InIrRuSn (Imm2)
functional: HSE
density of electronic states g(E) within roughly 0.4 eV on either side of the Fermi level: 0.338 states/eV per atom

Heusler FeCo2Ge (Fm-3m), Pt substituting for Ge, 25% Pt
functional: GGA-PBEsol
density of electronic states g(E) within roughly 0.4 eV on either side of the Fermi level: 0.761 states/eV per atom
spin polarisation near the Fermi level: -39.70 %
total spin moment ms of the cell: 21 μB
largest single-site spin moment (m_max): 2.833 μB

AgF₅Rh (C2/c), neutral fluorine-site vacancy (site 1 of 3), supercell of 28 atoms
functional: GGA-PBEsol
density of electronic states g(E) within roughly 0.4 eV on either side of the Fermi level: 0.644 states/eV per atom
spin polarisation near the Fermi level: -43.06 %
total spin moment ms of the cell: 4.983 μB
largest single-site spin moment (m_max): 0.728 μB

Co₄Fe₂SiZn (P4/mmm), superlattice with 1/1 periodicity
functional: r2SCAN-L
density of electronic states g(E) within roughly 0.4 eV on either side of the Fermi level: 0.341 states/eV per atom
spin polarisation near the Fermi level: 20.97 %
largest single-site spin moment (m_max): 2.782 μB

Nb₂S₃ (C2/m)
functional: SCAN+rVV10
density of electronic states g(E) within roughly 0.4 eV on either side of the Fermi level: 0.374 states/eV per atom

isoferroplatinum (FePt₃), scandium incorporated on the platinum sublattice, dopant: Sc, 16.7%
functional: r²SCAN
remark: not the ground state
density of electronic states g(E) within roughly 0.4 eV on either side of the Fermi level: 0.586 states/eV per atom
spin polarisation near the Fermi level: -34.97 %
total spin moment ms of the cell: 7.521 μB
largest single-site spin moment (m_max): 3.302 μB

GeNi₄TiZn₂ (P4/mmm), 67% unlike-species pairs, P4/mmm ordering
functional: HSE
density of electronic states g(E) within roughly 0.4 eV on either side of the Fermi level: 0.375 states/eV per atom

AlErIr₂La (C2)
functional: GGA-PBEsol
density of electronic states g(E) within roughly 0.4 eV on either side of the Fermi level: 1.335 states/eV per atom
spin polarisation near the Fermi level: -61.89 %
largest single-site spin moment (m_max): 2.570 μB